Calculations on the YZr3N4(01-15) surface (R-3m) with r²SCAN yield a surface energy of 1.84 J/m². Calculations on the PtSi(100) surface (I4/mcm) (8.2 Å film) with GGA-PBEsol yield a surface energy of 1.31 J/m². With PET-OMat-S (machine-learned potential), we obtain for the ZrPtIn(110) surface (F-43m) (6.7 Å film) a surface energy of 1.30 J/m². With r²SCAN, we obtain for the Sr7CaCr8O32(100) surface (P1) (no spin) a surface energy of 0.38 J/m². Calculations on the CaRh3B2(0001) surface (P6/mmm) (outermost layer a half-occupied layer of Rh, subsurface CaB2) with r²SCAN yield a surface energy of 2.18 J/m². Calculations on the (001) surface of HgP2 (P43212) (9.8 Å film) with SevenNet-l3i5 (machine-learned potential) yield a surface energy of 0.19 J/m². Calculations on the MoSeS(0001) surface (P-3m1) with r²SCAN+rVV10 yield a surface energy of 0.18 J/m². Calculations on the ScMo2O6(110) surface (P42/mnm) with r²SCAN yield a surface energy of 0.94 J/m². With r²SCAN, we obtain for the (20-1) surface of Ta5Nb5Mo2 (C2/m) a surface energy of 2.71 J/m². With r²SCAN, we obtain for the PdH(100) surface (Fm-3m) (outermost layer PdH, subsurface PdH) a surface energy of 1.04 J/m². Calculations on the EuMn2O5(100) surface (Pbam) with r²SCAN yield a surface energy of 1.09 J/m². With r²SCAN, we obtain for the chalcopyrite MgSiAs2(001) surface (outermost layer a half-occupied layer of As, subsurface MgSi) a surface energy of 1.00 J/m².